With r2SCAN+rVV10, we obtain for K2TlSbCl6 in R3 a unit cell volume (hexagonal axes, 30 atoms) of 972.3 Å³ and a volume per atom of 32.41 Å³. With r²SCAN, we obtain for D019 WCo3 a volume of the unit cell (Z = 2) of 92.00 Å³. Calculations on monoclinic Co-Pd-Ti compound CoPdTi2 in Pm with EAM (force field) (remark: doubtful: it relaxed to a cell whose proportions differ from the given one's by over 8%) yield a unit-cell volume of 62.08 Å³ and a number of atoms in the cell of 4. Calculations on InAlS3 in P63/mmc with revPBE+D3(BJ) yield a conventional cell volume (Z = 2) of 200.4 Å³ and a volume per atom of 20.04 Å³.